Simulation summary

1. ordered Zr0.5Ti0.5S2 in P2/m: r²SCAN+rVV10 second-order elastic constant C46 -3.1 GPa
2. Fe2ZrSr3O9 in P4/mmm: r2SCAN meta-GGA mass density 5.441 g/cm3, average nearest-neighbour interatomic distance 2.093 Å, unit-cell parameter a 3.995 Å, cell length c 11.66 Å, ⟨dNN⟩ (Zr site, 6-fold coordination) 2.035 Å
3. C13H13F3O2 in P-1: r²SCAN+rVV10 number of electrons in occupied 2p states per F atom 5.1, occupied F 2p band center relative to the valence band maximum -5.91 eV
4. Sc3S4 in I4/mmm: r²SCAN, quasi-harmonic to first order direction-averaged linear expansion coefficient αL(300 K) computed with the r2SCAN functional 11.0 10⁻⁶/K, r2SCAN average linear TEC in the range 300–1000 K 12.0 10⁻⁶/K, Grüneisen γ (300 K, r²SCAN) 1.50, r2SCAN thermal pressure coefficient at room temperature 2.83 MPa/K
5. NiMnYSi2 in I-4m2: r2SCAN meta-GGA Bader partial charge averaged over Y sites 1.70 e, Bader partial charge averaged over Mn sites 0.36 e, Bader partial charge averaged over Ni sites -0.51 e, Bader partial charge averaged over Si sites -0.78 e
6. La2NBr2F in Ibam, Br vacancy: HSE06 hybrid DFT donor level (0/+1) above Ev 3.20 eV, donor ionization energy (0/+1) 0.56 eV
7. Zn5Ru in Immm: DFT (PBEsol) formation energy per atom -0.11 eV/atom
8. In3GeO6 in Cmc2_1, conduction electrons: r²SCAN with spin–orbit coupling (remark: The undoped crystal's own electrons and holes change the coefficient by 10 μV/K or more up to 10²¹ per cm³ at 300 K, up to 10²¹ at 600 K and up to 10²¹ at 900 K, and the second set's often at heavier doping and lower temperature too. Those values, of which some even have their sign reversed, hang on the overlap, and on giving electrons and holes the same relaxation time. r2SCAN can close a real gap. HSE06 gives these bands no gap) peak relaxation-time-normalized power factor at room temperature 0.0031 ×10¹⁰ W/(m K² s), peak relaxation-time-normalized power factor at 600 K 0.034 ×10¹⁰ W/(m K² s), peak relaxation-time-normalized power factor at 900 K 0.082 ×10¹⁰ W/(m K² s)
9. Ga4As3Sb in R3m: DFT (PBEsol) calculated band gap Eg 0.00 eV [expt.: GaAs0.75Sb0.25 (alloy, F-43m): band gap 1.08 eV (film, 300 K, photoemission)]
10. Ir2Co3 in P2/c: r2SCAN meta-GGA formation energy per atom 0.07 eV/atom
11. MgCu2SiTeS3 in Cm, (111)-oriented surface: r2SCAN meta-GGA surface energy γ 0.47 J m-2
12. tetragonal SnO2(100) with a wurtzite-stannite Cu2CdSiS4(110) overlayer: r²SCAN+rVV10 with HSE06 band edges valence band discontinuity ΔEv (positive if higher in Cu2CdSiS4) 2.63 eV, conduction band discontinuity ΔEc (positive if higher in Cu2CdSiS4) 2.13 eV
13. Ca2(O2)Cl2 in C2/m: r2SCAN meta-GGA formation energy per atom -2.43 eV/atom
14. CeMg2P2 in P-3m1: r2SCAN meta-GGA net spin moment 0.00 μ_B/atom
15. Sb2Te3 on Bi2Te3: r²SCAN+rVV10 with HSE06 band edges conduction band discontinuity ΔEc (positive if higher in Sb2Te3) 0.534 eV
16. Ge4SiS6 in Cc: r²SCAN+rVV10 and r²SCAN averaged LO-phonon energy ELO 29 meV